Calculated properties

1. Cl6 S8 W1 (No. 2): r2SCAN+rVV10 energy above hull (E_hull) 0.0 meV atom⁻¹, atomization energy per atom 3.25 eV/atom, mass density 2.88 g/cc, spin-orbit-corrected formation energy per atom -0.522 eV/atom
2. potassium neptunium hafnium sulfide K₃Np₃HfS₈ (No. 166): r2SCAN+rVV10 energy above hull (E_hull) 9 meV atom⁻¹, atomization energy per atom 5.17 eV/atom, mass density 5.06 g/cc, spin-orbit-corrected formation energy per atom -1.847 eV/atom
3. As1 Br1 O4 Th1 (No. 12): DFT-r2SCAN energy above hull (E_hull) 0.0 meV atom⁻¹, atomization energy per atom 5.51 eV/atom, mass density 6.06 g/cc, spin-orbit-corrected formation energy per atom -2.434 eV/atom
4. manganese(III) carbonate (No. 1): r2SCAN+U energy above hull (E_hull) 70 meV atom⁻¹, mass density 2.66 g/cc
5. Ca1 Fe1 Ge2 O6 (No. 14): r2SCAN+U energy above hull (E_hull) 24 meV atom⁻¹, mass density 4.69 g/cc
6. Rb2MgZnP2 (Ibam): r2SCAN+rVV10 energy above hull (E_hull) 25 meV atom⁻¹, atomization energy per atom 2.69 eV/atom, mass density 3.58 g/cc
7. samarium rhenium oxide Sm₃Re₂O₉ (No. 2): DFT-r2SCAN (remark: 4f levels left out) energy above hull (E_hull) 5 meV atom⁻¹, mass density 8.86 g/cc, spin-orbit-corrected formation energy per atom -2.847 eV/atom
8. La3YbCu2O8 (P4mm): DFT-r2SCAN energy above hull (E_hull) 27 meV atom⁻¹, atomization energy per atom 5.97 eV/atom, mass density 7.32 g/cc, spin-orbit-corrected formation energy per atom -2.812 eV/atom
9. zinc iron indium oxide Zn₃FeInO₆ (No. 160): r2SCAN+U energy above hull (E_hull) 10 meV atom⁻¹, mass density 5.88 g/cc
10. Bi2 Pb4 Se5 Te2 (No. 166): r2SCAN+rVV10 energy above hull (E_hull) 0.0 meV atom⁻¹, atomization energy per atom 3.32 eV/atom, mass density 7.93 g/cc, spin-orbit-corrected formation energy per atom -0.447 eV/atom
11. magnesium manganese selenide Mg₄MnSe₅ (No. 8): r2SCAN+rVV10 energy above hull (E_hull) 29 meV atom⁻¹, atomization energy per atom 3.76 eV/atom, mass density 3.52 g/cc
12. lithium bismuth sulfide Li₅BiS₄ (No. 71): DFT-r2SCAN energy above hull (E_hull) 53 meV atom⁻¹, atomization energy per atom 3.39 eV/atom, mass density 3.23 g/cc, spin-orbit-corrected formation energy per atom -1.156 eV/atom
13. strontium cadmium fluoride Sr₃CdF₈ (No. 139): DFT-r2SCAN energy above hull (E_hull) 17 meV atom⁻¹, atomization energy per atom 4.91 eV/atom, mass density 4.75 g/cc
14. nickel manganese tin oxide NiMn₂SnO₆ (No. 1): r2SCAN+U energy above hull (E_hull) 69 meV atom⁻¹, mass density 5.93 g/cc, spin-orbit-corrected formation energy per atom -1.784 eV/atom
15. CeHgBr6 (P-31m): r2SCAN+rVV10 energy above hull (E_hull) 57 meV atom⁻¹, atomization energy per atom 2.99 eV/atom, mass density 5.08 g/cc, spin-orbit-corrected formation energy per atom -1.243 eV/atom
16. barium bismuth oxide Ba₃Bi₄O (No. 14): r2SCAN+rVV10 energy above hull (E_hull) 0.0 meV atom⁻¹, atomization energy per atom 3.80 eV/atom, mass density 7.38 g/cc, spin-orbit-corrected formation energy per atom -1.341 eV/atom
17. rubidium strontium bromide RbSr₃Br₇ (No. 12): r2SCAN+rVV10 energy above hull (E_hull) 58 meV atom⁻¹, atomization energy per atom 3.86 eV/atom, mass density 3.93 g/cc
18. Bi1 Cl1 Mo1 O4 (No. 12): DFT-r2SCAN energy above hull (E_hull) 8 meV atom⁻¹, atomization energy per atom 4.72 eV/atom, mass density 5.10 g/cc, spin-orbit-corrected formation energy per atom -1.704 eV/atom
19. Cs2MgPu2S6 (C2/m): r2SCAN+rVV10 energy above hull (E_hull) 30 meV atom⁻¹, atomization energy per atom 4.38 eV/atom, mass density 4.89 g/cc, spin-orbit-corrected formation energy per atom -1.739 eV/atom
20. thallium gallium protactinium chloride Tl₂GaPaCl₈ (No. 10): r2SCAN+rVV10 energy above hull (E_hull) 143 meV atom⁻¹, atomization energy per atom 3.66 eV/atom, mass density 4.10 g/cc, spin-orbit-corrected formation energy per atom -1.545 eV/atom
21. S2 Se2 Te2 W3 (No. 156): r2SCAN+rVV10 energy above hull (E_hull) 81 meV atom⁻¹, atomization energy per atom 5.11 eV/atom, mass density 8.66 g/cc, spin-orbit-corrected formation energy per atom -0.441 eV/atom
22. K4CuP2S8 (P-1): r2SCAN+rVV10 energy above hull (E_hull) 7 meV atom⁻¹, atomization energy per atom 3.58 eV/atom, mass density 2.37 g/cc
23. Pb2Pm2O7 (Fd-3m): DFT-r2SCAN (remark: 4f levels left out) energy above hull (E_hull) 0.0 meV atom⁻¹, mass density 8.51 g/cc, spin-orbit-corrected formation energy per atom -2.260 eV/atom
24. C₂H₄Li₂N₂O₆S (No. 14): r2SCAN+rVV10 energy above hull (E_hull) 139 meV atom⁻¹, atomization energy per atom 4.52 eV/atom, mass density 2.07 g/cc
25. Co3 Ni1 O16 P4 (No. 6): r2SCAN+U energy above hull (E_hull) 82 meV atom⁻¹, mass density 3.90 g/cc
26. thallium manganese gallium oxide Tl₂MnGaO₆ (No. 1): DFT-r2SCAN energy above hull (E_hull) 98 meV atom⁻¹, atomization energy per atom 4.11 eV/atom, mass density 9.05 g/cc, spin-orbit-corrected formation energy per atom -1.366 eV/atom
27. rubidium plutonium fluoride RbPuF₄ (No. 62): r2SCAN+U energy above hull (E_hull) 0.0 meV atom⁻¹, mass density 6.90 g/cc
28. RbYSe2 (R-3m): r2SCAN+rVV10 energy above hull (E_hull) 0.0 meV atom⁻¹, atomization energy per atom 4.69 eV/atom, mass density 4.57 g/cc
29. C₁₆H₁₃BBrNO₂ (No. 4): r2SCAN+rVV10 energy above hull (E_hull) 265 meV atom⁻¹, atomization energy per atom 5.21 eV/atom, mass density 1.68 g/cc
30. Cs1 Cu1 Gd2 S1 Se3 (No. 63): r2SCAN+rVV10 energy above hull (E_hull) 0.0 meV atom⁻¹, atomization energy per atom 4.86 eV/atom, mass density 6.09 g/cc
31. C₈H₁₇Cl₄N₃O₄Sn (No. 46): r2SCAN+rVV10 energy above hull (E_hull) 160 meV atom⁻¹, atomization energy per atom 4.24 eV/atom, mass density 1.97 g/cc, spin-orbit-corrected formation energy per atom -0.565 eV/atom
32. zirconium rhodium iridium arsenide Zr₂RhIrAs₂ (No. 6): DFT-r2SCAN energy above hull (E_hull) 4 meV atom⁻¹, atomization energy per atom 6.06 eV/atom, mass density 9.19 g/cc, spin-orbit-corrected formation energy per atom -1.103 eV/atom